Within r2SCAN meta-GGA, Re2BaO8 in P-3m1 is found to have a unit cell volume (11 atoms) of 204.8 Å³ and a volume per atom of 18.62 Å³.

Rh2Nb2AsP in P2_1/m was studied in r2SCAN meta-GGA, where its unit cell volume equals 177.9 Å³ and its number of formula units Z equals 2.

Sc3O4Br in Pmmn was studied in r2SCAN meta-GGA, where its unit cell volume (16 atoms) equals 247.2 Å³ and its volume per atom equals 15.45 Å³.

Within PET-OMAD-S (machine-learned potential), Pt2TeS in Fmmm is found to have a unit cell volume (32 atoms) of 708.1 Å³.